* C18H12Cl3OP [P-1]: r²SCAN+rVV10 electrons per atom (filled shells, O 2p) 5.0, band centre from the valence band top (filled shells, O 2p) -2.02 eV, electrons per atom (filled shells, Cl 3p) 5.1, band centre from the valence band top (filled shells, Cl 3p) -2.85 eV
* SrAlCmO<sub>4</sub> [I4mm, No. 107]: r2SCAN electrons per atom (filled shells, O 2p) 5.1, band centre from the valence band top (filled shells, O 2p) -2.34 eV
* MgMnSc2O6 [R-3]: r²SCAN+U electrons per atom (filled shells, Mn 3d) 4.8, band centre from the valence band top (filled shells, Mn 3d) -3.56 eV, electrons per atom (filled shells, Sc 3d) 1.2, band centre from the valence band top (filled shells, Sc 3d) -2.43 eV, electrons per atom (filled shells, O 2p) 5.1, band centre from the valence band top (filled shells, O 2p) -2.07 eV
* BaPt2SnSb [P21/m]: r2SCAN electrons per atom (filled shells, Ba 5p) 6.0, band centre from the Fermi level (filled shells, Ba 5p) -13.63 eV, electrons per atom (filled shells, Pt 5d) 9.2, band centre from the Fermi level (filled shells, Pt 5d) -3.41 eV, electrons per atom (filled shells, Sn 5s) 1.6, band centre from the Fermi level (filled shells, Sn 5s) -7.71 eV
* GaCrS3 [C2/c]: r2SCAN electrons per atom (filled shells, Ga 4s) 1.0, band centre from the valence band top (filled shells, Ga 4s) -8.22 eV, electrons per atom (filled shells, Ga 4p) 1.7, electrons per atom (filled shells, Cr 3d) 4.7, band centre from the valence band top (filled shells, Cr 3d) -2.39 eV, electrons per atom (filled shells, S 3p) 4.6
* C<sub>18</sub>H<sub>20</sub>N<sub>2</sub>O<sub>6</sub>S<sub>2</sub> [C2, No. 5]: r²SCAN+rVV10 electrons per atom (filled shells, N 2p) 3.2, band centre from the valence band top (filled shells, N 2p) -5.81 eV, electrons per atom (filled shells, S 3p) 4.0, band centre from the valence band top (filled shells, S 3p) -2.89 eV
* La-Zn-Ga-Sn compound La<sub>2</sub>Zn<sub>4</sub>Ga<sub>3</sub>Sn [P-4m2, No. 115]: r2SCAN electrons per atom (filled shells, La 5d) 2.4, band centre from the Fermi level (filled shells, La 5d) -2.38 eV, electrons per atom (filled shells, La 4f) 0.2, band centre from the Fermi level (filled shells, La 4f) -1.52 eV, electrons per atom (filled shells, Zn 3d) 9.9, band centre from the Fermi level (filled shells, Zn 3d) -7.66 eV
* RbFeP<sub>2</sub>O<sub>7</sub> (rubidium iron diphosphate) [P2<sub>1</sub>/c, No. 14]: r²SCAN+U electrons per atom (filled shells, O 2p) 5.1, band centre from the valence band top (filled shells, O 2p) -2.85 eV
* C<sub>7</sub>H<sub>10</sub>N<sub>2</sub>O<sub>2</sub> [P-1, No. 2]: r²SCAN+rVV10 electrons per atom (filled shells, N 2p) 3.2, band centre from the valence band top (filled shells, N 2p) -3.84 eV
* Nd-Au-Sn compound NdAuSn [P6<sub>3</sub>mc, No. 186]: r2SCAN electrons per atom (filled shells, Nd 5d) 2.2, band centre from the Fermi level (filled shells, Nd 5d) -2.94 eV, electrons per atom (filled shells, Au 5d) 9.6, band centre from the Fermi level (filled shells, Au 5d) -5.37 eV, electrons per atom (filled shells, Sn 5s) 1.4, band centre from the Fermi level (filled shells, Sn 5s) -8.06 eV
* Rb<sub>2</sub>TlMn<sub>2</sub>F<sub>7</sub> (rubidium thallium manganese fluoride) [I4/mmm, No. 139]: r²SCAN+U electrons per atom (filled shells, Rb 4p) 6.0, band centre from the valence band top (filled shells, Rb 4p) -9.67 eV, electrons per atom (filled shells, Tl 6s) 1.9, band centre from the valence band top (filled shells, Tl 6s) -3.35 eV, electrons per atom (filled shells, Tl 6p) 0.4, band centre from the valence band top (filled shells, Tl 6p) -4.47 eV
* SrRhAs<sub>2</sub> (strontium rhodium arsenide) [Cmcm, No. 63]: r2SCAN electrons per atom (filled shells, Rh 4d) 8.4, band centre from the Fermi level (filled shells, Rh 4d) -2.84 eV, electrons per atom (filled shells, As 4s) 1.7, band centre from the Fermi level (filled shells, As 4s) -11.31 eV, electrons per atom (filled shells, As 4p) 3.8, band centre from the Fermi level (filled shells, As 4p) -3.45 eV